Computed values

SrCaTeSe [R3m] / r2SCAN + SOC / σ_a/τ (undoped, 900 K) 9.8e-05 ×10¹⁸ per Ω m s / relaxation-time-normalized electrical conductivity of the undoped crystal parallel to the c axis at 900 K 7.7e-05 ×10¹⁸ per Ω m s
CuMg₃₀AlO₃₂ [P4/mmm] / r2SCAN / E_hull 31 meV atom⁻¹ / cohesive energy of the solid 5.24 eV per atom / mass density 3.72 g/cm3